First-principles data

Within DFT (r2SCAN), Sc8Hf (space group I4/mmm) is found to have a largest spin moment within a sphere of 0.43 μB.